DFT results

* Zr6Pd7Al16 (Fm-3m): r2SCAN average frequency weighted by the Zr partial VDOS 155 cm^-1, average frequency weighted by the Pd partial VDOS 141 cm^-1, average frequency weighted by the Al partial VDOS 281 cm^-1
* AlSb (110) covered by Y3Si5: r2SCAN interface energy E_int -0.16 J/m²
* orthorhombic Sb2Se3 (100)/cubic CuI (100) interface: r2SCAN+rVV10 work of separation W_sep 0.23 J/m², minimum distance across the interface d_min 2.33 Å, interface dipole -0.83 eV
* triclinic Ge4Se3S (P-1), Hf dopant on a Ge site, 2i site at (0.24, 0.62, 0.62): DD-RSH-CAM (remark: further charges may be stable) zero-phonon line energy E_ZPL for capture of a hole by the defect with charge +1 0.78 eV, Franck–Condon shift for hole capture at charge +1 0.16 eV, avg. phonon energy (h⁺ capture at q = +1) 29 meV, classical barrier ΔE_b for non-radiative hole capture in the +1 charge state 0.60 eV, free-to-bound emission peak (radiative hole capture, initial q = +1) 0.62 eV, free-to-bound emission linewidth at room temperature (hole capture in charge state +1) 0.22 eV